Computed values

## Pd2 S3 Zn1 (space group I-4m2)
r2SCAN meta-GGA results
theoretical band gap: 0.77 eV

## YCl2 (space group R3m)
HSE06 hybrid DFT results
theoretical band gap: 0.74 eV

## As4 Ir3 Mg1 Sr2 (space group P-4m2)
r2SCAN meta-GGA results
theoretical band gap: 0.00 eV

## Ba2 La1 O6 W1 (space group P2$_{1}$/c)
r2SCAN+U results
theoretical band gap: 1.01 eV

## Ti3Ag (space group Pm-3n), -2% biaxial strain in the (001) plane
HSE06 hybrid DFT results
theoretical band gap: 0.00 eV

## Pt3 Sn1 Te8 (space group P-3m1), (0001)-plane biaxial strain: +2%
HSE06+D3(BJ) results
theoretical band gap: 0.00 eV

## Bi1 In3 O7 (space group Cmcm)
HSE06 hybrid DFT results
theoretical band gap: 1.16 eV

## B2 Ba1 O6 Po1 (space group R-3)
HSE06 hybrid DFT results
theoretical band gap: 4.72 eV

## In2 S2 Se2 Zn1 (space group C2)
r2SCAN+rVV10 results
theoretical band gap: 1.63 eV

## Ge1 La2 Rh3 (space group R-3m), (0001)-plane biaxial strain: -4.5%
DFT (PBEsol) results
theoretical band gap: 0.00 eV

## Sb(N3)Cl4 (space group P21/c)
DD-r2SCANH with spin-orbit coupling results
theoretical band gap: 4.74 eV

## Br2 La1 S2 Sb1 (space group P2$_{1}$/c)
HSE06 hybrid DFT results
theoretical band gap: 3.16 eV